First-principles data

## MoCoAs in Pnma
r2SCAN meta-GGA results
magnetic moment on the molybdenum atom: -0.46 μB
magnetic moment on the cobalt atom: 0.72 μB

## inverse Heusler Fe₂MnGa
r2SCAN meta-GGA results
CIELAB lightness L*: 76
a* (CIELAB colour): -1
b* (CIELAB color): 2
chroma (C*ab): 2

## HfTiO4 in P2/c, O vacancy, site 4g at 0.24 0.08 0.59
HSE06 hybrid DFT results
remark: further charges may be stable
double donor level (+2/+1) above Ev: 3.60 eV
double donor level (+2/+1) below Ec: 1.23 eV
donor level (+1/0) above Ev: 4.38 eV

## KV(SO₄)₂ in C2/m, (100) surface, top layer O, then O
r2SCAN+U results
local moment on the vanadium atoms nearest the surface: 1.54 μB

## SrSnTeO₆ in P312, (112̄0) surface, 5.3 Å thick
rVV10 results
surface EA: 4.3 eV

## Sr₂IrSn₆ in Amm2
r2SCAN meta-GGA results
Fermi-level density of states: 0.50 per eV per atom

## MgLiTe₂ in Amm2
r2SCAN meta-GGA results
formation enthalpy: -0.8 eV/atom

## TbSF in P4/nmm
r2SCAN with HSE06 band edges results
p-type pinning level above the valence band edge: -0.04 eV
n-type pinning energy below the conduction band minimum: -1.37 eV

## Ba2PdZn4Si3 in P-4m2
r2SCAN meta-GGA results
theoretical density: 5.88 g/cc

## PtGeS in Pca2₁
r2SCAN, of the electrons alone, at long wavelengths results
birefringence: 0.078
refractive index: 3.975

## ordered HgS₀.₂₅Se₀.₂₅Te₀.₅ in I4̄2m, uniaxial strain ∥ [110]: +1.2%
Stillinger-Weber (force field) results
min. optical phonon freq. at Γ (imag. as negative): 59.24 cm⁻¹

## Bi₄MgO₈ in P1̄
r2SCAN+SOC results
remark: The undoped crystal's own electrons and holes change the coefficient by 10 μV/K or more up to 10¹⁹ per cm³ at 900 K, and the second set's often at heavier doping and lower temperature too. Those values hang on the gap, and on giving electrons and holes the same relaxation time. r2SCAN usually makes a gap too narrow. HSE06 gives these bands a gap of 1.68 eV
intrinsic conductivity per unit relaxation time (σ/τ) along the best-conducting principal axis at T = 600 K: 0.00050 ×10¹⁸ per Ω m s
intrinsic conductivity per unit relaxation time (σ/τ) along the best-conducting principal axis at T = 900 K: 0.028 ×10¹⁸ per Ω m s
undoped electrical conductivity normalised by relaxation time τ (second principal axis, 600 K): 0.00029 ×10¹⁸ per Ω m s
undoped electrical conductivity normalised by relaxation time τ (second principal axis, 900 K): 0.016 ×10¹⁸ per Ω m s
undoped electrical conductivity over relaxation time along the third principal axis at 600 K: 0.00016 ×10¹⁸ per Ω m s
undoped electrical conductivity over relaxation time along the third principal axis at 900 K: 0.0088 ×10¹⁸ per Ω m s

## InGaZnO₄ (IGZO) in P2/m, nearest-neighbor v_O–Hf_In pair, compositionally ordered alloy
HSE06 hybrid DFT results
binding energy (positive if bound) for p-type limit, EF = Ev: -0.44 eV
binding energy (positive if bound) for EF = Ev + Eg/2: -0.44 eV
binding energy (positive if bound) for n-type limit, EF = Ec: -0.33 eV
binding energy (positive if bound) for neutral pair from neutral constituents: -0.33 eV

## Lu₂ZrO₅ in Cmcm, Luᵢ
HSE06 hybrid DFT results
transition level (+3/+1) above Ev: 4.63 eV
transition level (+3/+1) below Ec: 1.17 eV
donor level (+1/0) above Ev: 5.34 eV
donor level (+1/0) below Ec: 0.46 eV

## GeSiSe3 in C2/m
r2SCAN+rVV10 results
b-axis electron effective mass: 0.18 m0
effective electron mass at 9° to the a direction: 0.46 m0
electron effective mass at 9° from the normal to the ab plane: 3.2 m0

## ordered BaSe₀.₂₅S₀.₇₅ in Cmmm, Se_S, Wyckoff 4e, x = 0.25, y = 0.25, z = 0
r2SCAN+rVV10 with HSE06 band edges results
zero-phonon line for electron capture in charge state +1: 2.77 eV
Franck-Condon shift dFC for capture of an electron by a center of charge +1: 0.38 eV
mean energy of the phonons coupled to electron capture by a center of charge +1: 18 meV
lower-bound Huang-Rhys factor for capture of an electron by the defect with charge +1: 21.0
classical barrier for electron capture by multiphonon emission at a center of charge +1: 3.76 eV
Eem (radiative e⁻ capture, initial charge +1): 2.39 eV

## Ba4Cu in Cmce
r2SCAN+rVV10 results
magnetic moment on the copper atom: 0.07 μB

## BaSrAs6 in Cm
r2SCAN+rVV10 results
principal component of the electric field gradient at the barium site: 4.51 ×10²¹ V/m²
electric field gradient asymmetry η at the barium nucleus: 0.98
Ba quadrupolar coupling magnitude: 25.7 MHz
highest nuclear quadrupole resonance frequency of barium: 14.8 MHz
principal component of the electric field gradient at the strontium site: 2.45 ×10²¹ V/m²
electric field gradient asymmetry η at the strontium nucleus: 0.74

## Ir2GeAs in Pmc21
r2SCAN meta-GGA results
mean Bader charge on iridium atoms: -0.44 e
mean Bader charge on germanium atoms: 0.63 e
mean Bader charge on arsenic atoms: 0.25 e

## CsAgB2Cl8 in P-3
r2SCAN+SOC results
r2SCAN gap with SOC: 4.63 eV

## Ag₂InBSe₄ in I4̄
PET-OMAD-S (machine-learned potential) results
min. optical phonon freq. at Γ (imag. as negative): 26.78 cm⁻¹
average lattice thermal conductivity at room temperature: 0.877 W/m·K
lattice thermal conductivity perpendicular to the c axis at room temperature: 0.916 W/m·K
lattice thermal conductivity κL along c at room temperature: 0.798 W/m·K
average κL at room temperature (isotopically pure): 0.883 W/m·K

## Sr₂Sn₃O₈ in P6₃mc
r2SCAN meta-GGA results
calculated direct gap Eg^dir: 2.66 eV
calculated band gap in the presence of spin-orbit coupling: 2.57 eV

## LaPt₃Ga₂ in P6/mmm
r2SCAN meta-GGA results
bare plasma frequency ωpl: 5.68 eV
square root of the mean-square Fermi velocity: 8.57 ×10⁵ m/s
ρλ: 13.6 ×10⁻¹⁶ Ω m²
plasma frequency along the direction where it is lowest: 3.69 eV
highest plasma frequency ωp in any direction: 8.33 eV
electrical resistivity times electron mean free path (ρ·λ) for transport along the best axis: 7.06 ×10⁻¹⁶ Ω m²

## Fe2Pt8Au in C2/m
r2SCAN meta-GGA results
mean atomic volume: 15 Å3/atom